Simulation summary

According to r²SCAN, InScO3 in Pnma, orthorhombic has a ρ of 5.78 g/cm^3.

According to r²SCAN, lutetium molybdate (Lu2Mo3O12) in C2/c, monoclinic (T = 300 K) has a lattice thermal conductivity of 1.5 W/m-K, a lattice thermal conductivity κ_pure of isotopically pure material of 1.5 W/m-K, a polycrystalline lattice thermal conductivity (100 nm grain size) of 1.3 W/m-K, a thermal diffusivity of the lattice of 0.63 mm²/s, a constant-volume heat capacity of 2.38 MJ/(m³ K) and a heat-capacity-weighted relative anharmonic linewidth (% of phonon frequency) of 3.7.

According to r2SCAN+rVV10 shifted to the HSE06 gap, C15H6BrF4N in P-1, triclinic has a calculated onset energy in excess of the band gap Eg of 0.01 eV, a photon energy hν at the 10 per micron onset of direct absorption of 2.87 eV, an α_dir(589 nm) of 0.00 per μm and an ideal solar cell efficiency for a 0.5 μm thick absorber with direct absorption only of 6.1 %.

At the PBEsol level, Te2SeSO8 in Cm, monoclinic ([100] axis strained uniaxially by -1.6%) shows an average volume per atom of 14.8 Å^3/atom.

At the a thermal average over PBEsol's bands (fitted to HSE06's, with spin-orbit coupling) level, cadmium diarsenide (CdAs2) in Pna21, orthorhombic (carriers: holes) shows a hole transport effective mass m*σ from HSE06 bands of 0.735 m₀.

At the r2SCAN+rVV10 level, rhombohedral arsenic(0001) covered by cubic iridium(100) shows a separation work of 2.74 J m⁻², a shortest distance across the interface of 2.36 Å and a contact potential difference (CPD) of 1.31 eV.

According to r²SCAN, PbTiSiO5 in C2/c has an energy above the ground-state hull of 20 meV/atom, a cohesion energy of 6.01 eV/atom, a ρ of 6.06 g/cm^3 and a ΔEf with SOC of -2.667 eV/atom.

At the r²SCAN level, VInMg2N4 in Pmn21, orthorhombic shows a G of 62.8 GPa, a modulus of elasticity in tension of 164 GPa, a negative ratio of transverse to axial strain of 0.31, a ρ of 4.38 g/cm^3, a bulk modulus (K) of 143 GPa and a universal anisotropy factor AU of 0.02.

According to r2SCAN+U, Ti4CeLaNa2O12 in C2, monoclinic has an energy above the ground-state hull of 14 meV/atom and a ρ of 5.12 g/cm^3.

According to r²SCAN, a pair made of a substitutional aluminum impurity at the lanthanum site and a substitutional nitrogen impurity at the oxygen site (Al_La–N_O) in hexagonal lanthanum(III) oxide (remark: the host may rearrange around N_O(+2)) has an association energy for Al_La (q = 0) + N_O (q = +2) → (Al_La-N_O) (q = +2) (positive = bound) of 0.98 eV.

According to r²SCAN, SnTiSe2 in P-6m2, hexagonal has an average volume per atom of 23.9 Å^3/atom.

At the r²SCAN level, Pb5O6 in R3c, rhombohedral shows a ρ of 9.62 g/cm^3, a ΔE vs. competing phases of 188 meV/atom and a cohesion energy of 3.84 eV/atom.